formula; symmetry; functional; remark; result
In3Nb12Ru; Pmmm; DFT (r2SCAN); -; "nearest neighbours (Nb–Nb) 2.45 Å; nearest neighbours (Nb–Ru) 2.85 Å; nearest neighbours (Nb–In) 2.92 Å"
MnPa6Cl15; Fmm2; r2SCAN+U+rVV10 shifted to the HSE06 gap; -; "computed onset above band gap 0.14 eV; onset of direct absorption at 10 per μm 0.94 eV; direct absorption at 589 nm 9.4 per μm; efficiency of an ideal solar cell 0.5 μm thick by direct absorption 23.5 %"
GeN4SnZn2; Pmn2_1; DFT (r2SCAN); signs depend on the cell's orientation; "Pockels coefficient (r13) -1.08 pm/V; Pockels coefficient (r23) -0.80 pm/V; Pockels coefficient (r33) 0.65 pm/V; Pockels coefficient (r51) -0.64 pm/V; Pockels coefficient (r42) -0.40 pm/V"
NdPt2B; P6222; DFT (r2SCAN); -; bulk modulus 154 GPa